DFT results

formula	space group	system	theory	remark	result
Mn3RhS6	R-3	-	r2SCAN meta-GGA	-	rms displacement along one axis at 0 K (Mn) 0.046 Å; rms displacement along one axis at 0 K (Rh) 0.037 Å; rms displacement along one axis at 0 K (S) 0.053 Å
Ca₃In	P6₃/mmc	-	r2SCAN meta-GGA	-	magnetisation 0.072 T; spin polarisation at Fermi level -23 %
CdMoTeO6	P-421m	-	r2SCAN+rVV10	-	distance to the next valence band 0.00 eV
Ag₂BiAlS₄	Pmn2₁	-	r2SCAN meta-GGA	-	elastic constant (C44) 6.3 GPa; elastic constant (C55) 13.8 GPa; elastic constant (C66) 13.2 GPa
ordered Mg₀.₅Hg₀.₂₅Cd₀.₂₅S	I4̄2m	-	r2SCAN+rVV10	-	bulk modulus 61 GPa
gadolinium sesquisulfide (Gd₂S₃)	Pnma	T = 300 K	r2SCAN meta-GGA	-	frequency below which heat is carried (50%) 49 cm-1; frequency below which heat is carried (90%) 125 cm-1
Cs₃AgCd₂Br₈	P3̄m1	-	r2SCAN+rVV10	-	energy of formation -1.4 eV/atom
non-crystalline ZrAlSiOx (Zr:Al:Si = 68:16:16)	-	-	r2SCAN with HSE06's shift	a learned potential made the glass	calculated Tauc gap 5.230 eV; refractive index at 633 nm 2.046
HfTaNb₄B₈	C2/m	under biaxial strain of +1.5% in the (001) plane	DFT (PBEsol)	-	density of states within about 0.4 eV of the Fermi level 0.256 states/eV per atom; energy relative to the unstrained cell 9.543 meV/atom; mean in-plane stress, positive in tension 9.651 GPa
Zr₄CuGe	P4/mcc	-	r2SCAN meta-GGA	-	states at the Fermi level per eV per atom of its element (Zr 4d) 1.32; states at the Fermi level per eV per atom of its element (Cu 3d) 0.16; states at the Fermi level per eV per atom of its element (Ge 4s) 0.040; states at the Fermi level per eV per atom of its element (Ge 4p) 0.19
Rb₂Pt₃S₄	Fmmm	N substituting for S, under the most favorable growth conditions for the defect	r2SCAN+rVV10 with HSE06 band edges	-	formation energy with Fermi level at valence band top (charge +1) 2.82 eV; formation energy with Fermi level at valence band top (charge 0) 3.11 eV; formation energy with Fermi level at valence band top (charge -1) 4.20 eV
C₁₇H₁₂Cl₂FeO	P1̄	-	r2SCAN+rVV10	-	mean Bader basin volume (Fe) 10.2 Å³; mean Bader basin volume (H) 6.1 Å³; mean Bader basin volume (C) 10.1 Å³; mean Bader basin volume (O) 17.5 Å³; mean Bader basin volume (Cl) 29.4 Å³
Rh₂ZrGa	Fm3̄m	-	r2SCAN meta-GGA	-	site moments (Rh) 0.14 μB
davanite (K₂TiSi₆O₁₅)	-	-	r2SCAN meta-GGA	-	electrons per atom (filled shells, K 3p) 6.0; band centre from the valence band top (filled shells, K 3p) -11.34 eV; electrons per atom (filled shells, Ti 3d) 1.9; band centre from the valence band top (filled shells, Ti 3d) -3.19 eV; electrons per atom (filled shells, Si 3p) 0.9; band centre from the valence band top (filled shells, Si 3p) -4.83 eV
K₂NdYS₄	P2/m	-	r2SCAN+rVV10	-	hole mass (along b) 0.66 m_e; hole mass (along a) 0.66 m_e; hole mass (normal to the ab plane) 3.4 m_e
Th₆PdSb₂	P6̄2m	-	r2SCAN+rVV10	-	plasma frequency 3.21 eV; rms Fermi velocity 3.46 ×10⁵ m/s; resistivity times mean free path 18.3 ×10⁻¹⁶ Ω m²; lowest plasma frequency 2.32 eV; highest plasma frequency 4.48 eV; resistivity times mean free path along best axis 10.3 ×10⁻¹⁶ Ω m²
C₁₄H₁₆N₆O₂	Cc	-	HSE06 hybrid DFT	-	calculated least direct gap 3.57 eV; calculated band gap with spin-orbit coupling 3.57 eV
YPd₅Al₂	I4/mmm	-	r2SCAN meta-GGA	-	plasma energy 4.1 eV; root mean square Fermi speed 0.66 ×10⁶ m/s; states of both spins at Fermi level 0.23 per eV per atom; electron phonon coupling lambda 0.13; transport electron phonon coupling 0.13; phonon energy below which half of the transport coupling lies 15 meV
calcium stannate (CaSnO₃)	R3̄	+0.75% shear deformation between [0001] and [11̄00]	PET-OMat-S (machine-learned potential)	-	energy relative to the unstrained cell 0.116 meV/atom; shear stress 0.370 GPa
HfZrAg2Cu2Al2	P-4m2	on the lattice of HfZrPd2Cu2Al2	DFT (PBEsol)	-	resistivity from phonons at 300 K (in the basal plane) 22.12 μΩ cm; resistivity from phonons at 300 K (along c) 22.69 μΩ cm; electron-phonon coupling constant λ 0.463; electrons' mean free path at 300 K 5.757 nm
La₃YAl₈	R3m	-	r2SCAN meta-GGA	-	electrons per atom (filled shells, Al 3p) 2.1; band centre from the Fermi level (filled shells, Al 3p) -2.88 eV
Au(AsF₆)F	Imma	-	r2SCAN meta-GGA	-	density 4.69 g/cm³
CaIr₂Al₉	I4₁/amd	-	r2SCAN meta-GGA	-	field gradient Vzz (Ca) -0.99 ×10²¹ V/m²; field gradient's asymmetry (Ca) 0.00; quadrupole coupling size (Ca) 0.975 MHz; highest NQR line (Ca) 0.209 MHz
Cu₃VTe₃S	R3m	-	r2SCAN meta-GGA	-	mean phonon frequency (Cu) 141 cm-1; mean phonon frequency (V) 276 cm-1; mean phonon frequency (Te) 121 cm-1; mean phonon frequency (S) 278 cm-1